c-ZrO₂ by HSE06+D3 → unit-cell volume (Z = 4) 127.8 Å³
Pd₂Au₃ (P4/mmm) by DFT-LDA → unit-cell volume 157.1 Å³, number of formula units Z 2, volume per atom 15.71 Å³
Ti₆AlGa₂N₃ (C2/c) by r²SCAN → unit-cell volume 624.0 Å³, number of formula units Z 4
AgReO4 (C2/m) by r²SCAN → unit-cell volume 374.4 Å³, number of atoms in the cell 24